Calculated properties

| compound | space group | theory | result |
|---|---|---|---|
| InGa4P2As3 | No. 160 | PET-OMAD-S (machine-learned potential) | conventional cell volume (hexagonal axes) 681.4 Å³; number of formula units Z 3 |
| lithium thallium cadmium selenide LiTlCdSe3 | No. 8 | r²SCAN+rVV10 | unit cell volume (12 atoms) 327.6 Å³; volume per atom 27.30 Å³ |
| Mg3CdTa2O9 | P3c1 | r2SCAN | volume of the unit cell 337.5 Å³; number of atoms in the cell 30; volume per atom 11.25 Å³ |
| MnRhPdSn | F-43m | r2SCAN | unit cell volume 252.5 Å³; number of atoms in the cell 16 |
| anatase-type IrO2 | - | PBEsol | unit cell volume (Z = 4) 144.1 Å³; volume per atom 12.01 Å³ |
| Hf3TiCN3 | No. 47 | MS0 | unit cell volume (Z = 1) 89.93 Å³ |
| Ba2CuO2Se | No. 123 | r2SCAN | cell volume V 120.8 Å³; number of atoms in the cell 6 |
| ZrSiTe | No. 129 | PBE | conventional cell volume (Z = 2) 139.9 Å³ |
| Na3LaO3 | Pm-3m | r²SCANh | volume of the unit cell 114.5 Å³; number of formula units Z 1 |
| ordered Sn0.5Si2.5N4 | No. 216 | AM05 | unit-cell volume 508.5 Å³; number of atoms in the cell 56 |
| hexagonal La2O2S | No. 164 | r2SCAN | unit cell volume (Z = 1) 99.20 Å³ |
| barium strontium copper oxide BaSrCu2O4 | No. 38 | PBE | unit cell volume 256.7 Å³; number of formula units Z 2 |
| Na-Zr compound NaZr63 | No. 229 | MS2 | volume of the unit cell 2909 Å³; number of atoms in the cell 128 |
| Co-Be-Al compound CoBe3Al2 | No. 194 | PBEsol | cell volume V (Z = 2) 123.5 Å³ |
| NaCaSb3O9 | R-3 | r2SCAN | unit cell volume (hexagonal axes) 2221 Å³; number of formula units Z 12; volume per atom 13.22 Å³ |
| SrTeS2 | C2/c | r²SCAN+rVV10 | unit cell volume (16 atoms) 449.1 Å³; volume per atom 28.07 Å³ |